Computed values

Cs$_2$AgPu$_3$O$_{12}$ (space group R$\bar{3}$m, #166) by r²SCAN => net magnetic moment 1.00 μB/formula unit
Co$_4$Ga$_3$Pb (space group P4/mmm, #123) by GGA-PBEsol (remark: another spin order may be lower) => net magnetic moment 0.84 μB/formula unit